r2SCAN gives InNb4Zr2 in P4/nmm a superconducting gap variation over the Fermi surface (r2SCAN) of 55 %, an intrinsic coherence length ξ0 of 21 nm, an intrinsic London penetration depth calculated with r²SCAN of 59 nm, a λ⟨ω²⟩ (r2SCAN) of 281 meV² and a r2SCAN logarithmically averaged phonon energy ħω_log of 11.3 meV.